Simulation summary

crystal, space group, method, remark, Pugh's ratio B/G, longitudinal elastic wave velocity (v_l) [km s⁻¹], sound velocity v_T (shear mode) [km s⁻¹], Debye-averaged speed of sound [km s⁻¹], Debye temp. [K], minimum lattice thermal conductivity [W m⁻¹ K⁻¹]
Nb2TaSe4S2, "Cm, No. 8", r²SCAN+rVV10, -, 1.77, 3.64, 2.07, 2.30, 246, 0.56
Sn5Te4Se, "I4/mmm, No. 139", r²SCAN+rVV10, "metallic, and in good metals electrons carry most of the heat", 1.53, 3.73, 2.20, 2.44, 232, 0.46
PtCoLa2, "Amm2, No. 38", r²SCAN, "metallic, and in good metals electrons carry most of the heat", 3.26, 3.11, 1.45, 1.63, 168, 0.40
C16H6AuCuF10N2, "P1, No. 1", r²SCAN+rVV10, -, 2.45, 2.87, 1.48, 1.65, 220, 0.65